With HSE06, we obtain for La6WO12 (space group R-3) a phonon thermal conductivity along a at 300 K from the BTE with HSE06 force constants of 2.83 W m-1 K-1, a lattice thermal conductivity κ_b at 300 K from HSE06 BTE calculations of 2.83 W m-1 K-1, a lattice part of the thermal conductivity parallel to c at 300 K (Boltzmann transport theory, HSE06 hybrid DFT) of 3.30 W m-1 K-1, a phonon mean-free-path at a normalised accumulated thermal conductivity of 0.5 at 300 K (Peierls–Boltzmann equation, HSE06) of 25.8 nm, a directionally averaged lattice thermal conductivity κ_L of the isotopically pure crystal at 300 K from the HSE06 phonon BTE of 2.99 W m-1 K-1 and a four-phonon scattering fraction for heat-carrying phonons at 300 K (BTE, HSE06) of 7.1 %.

With HSE06, we obtain for Sr3Ga2P4 (space group C2/c) a phonon thermal conductivity along a at 300 K from the BTE with HSE06 force constants of 2.26 W m-1 K-1, a lattice thermal conductivity κ_b at 300 K from HSE06 BTE calculations of 2.31 W m-1 K-1, a lattice part of the thermal conductivity parallel to c at 300 K (Boltzmann transport theory, HSE06 hybrid DFT) of 2.08 W m-1 K-1, a phonon mean-free-path at a normalised accumulated thermal conductivity of 0.5 at 300 K (Peierls–Boltzmann equation, HSE06) of 46.5 nm, a directionally averaged lattice thermal conductivity κ_L of the isotopically pure crystal at 300 K from the HSE06 phonon BTE of 2.22 W m-1 K-1 and a four-phonon scattering fraction for heat-carrying phonons at 300 K (BTE, HSE06) of 8.8 %.

With HSE06, we obtain for Pr2CuFeO6 (space group P21/c) (remark: without scattering by spins) a phonon thermal conductivity along a at 300 K from the BTE with HSE06 force constants of 6.12 W m-1 K-1, a lattice thermal conductivity κ_b at 300 K from HSE06 BTE calculations of 4.62 W m-1 K-1, a lattice part of the thermal conductivity parallel to c at 300 K (Boltzmann transport theory, HSE06 hybrid DFT) of 6.16 W m-1 K-1, a directionally averaged lattice thermal conductivity κ_L of the isotopically pure crystal at 300 K from the HSE06 phonon BTE of 5.61 W m-1 K-1 and a HSE06 BTE lattice thermal conductivity κ_L in the best-conducting direction at 300 K of 6.17 W m-1 K-1.

Calculations on AsSe2 (space group C2) with HSE06+D3 yield a phonon thermal conductivity along a at 300 K from the BTE with HSE06 force constants of 2.21 W m-1 K-1, a lattice thermal conductivity κ_b at 300 K from HSE06 BTE calculations of 2.22 W m-1 K-1, a lattice part of the thermal conductivity parallel to c at 300 K (Boltzmann transport theory, HSE06 hybrid DFT) of 1.06 W m-1 K-1, a four-phonon scattering fraction for heat-carrying phonons at 300 K (BTE, HSE06) of 12.8 %, a HSE06 BTE lattice thermal conductivity κ_L in the best-conducting direction at 300 K of 2.22 W m-1 K-1 and a phonon mean-free-path at a normalised accumulated thermal conductivity of 0.5 at 300 K (Peierls–Boltzmann equation, HSE06) of 13.3 nm.

Calculations on Pr2TiO5 (space group Pnma) with HSE06 yield a phonon thermal conductivity along a at 300 K from the BTE with HSE06 force constants of 3.97 W m-1 K-1, a lattice thermal conductivity κ_b at 300 K from HSE06 BTE calculations of 7.47 W m-1 K-1, a lattice part of the thermal conductivity parallel to c at 300 K (Boltzmann transport theory, HSE06 hybrid DFT) of 3.46 W m-1 K-1, a phonon mean-free-path at a normalised accumulated thermal conductivity of 0.5 at 300 K (Peierls–Boltzmann equation, HSE06) of 42.9 nm, a directionally averaged lattice thermal conductivity κ_L of the isotopically pure crystal at 300 K from the HSE06 phonon BTE of 4.98 W m-1 K-1 and a four-phonon scattering fraction for heat-carrying phonons at 300 K (BTE, HSE06) of 4.6 %.

Calculations on Ca3Ta2Nb4O12 (space group Pmm2) with HSE06 yield a phonon thermal conductivity along a at 300 K from the BTE with HSE06 force constants of 26.62 W m-1 K-1, a lattice thermal conductivity κ_b at 300 K from HSE06 BTE calculations of 8.64 W m-1 K-1, a lattice part of the thermal conductivity parallel to c at 300 K (Boltzmann transport theory, HSE06 hybrid DFT) of 29.58 W m-1 K-1, a phonon mean-free-path at a normalised accumulated thermal conductivity of 0.5 at 300 K (Peierls–Boltzmann equation, HSE06) of 96.5 nm, a directionally averaged lattice thermal conductivity κ_L of the isotopically pure crystal at 300 K from the HSE06 phonon BTE of 21.98 W m-1 K-1 and a four-phonon scattering fraction for heat-carrying phonons at 300 K (BTE, HSE06) of 3.2 %.